Calculated properties

Calculations on C15H18O4S (P-1) with r²SCAN+rVV10 yield an average volume per atom of 9 Å3/atom.

Calculations on SiGe4C (P3m1) (+2.25% uniaxial strain along [1-100]) with hybrid DFT (HSE06) yield an energy relative to the unstrained structure of 4.139 meV atom⁻¹ and a σ (uniaxial, tension positive) of 3.116 GPa.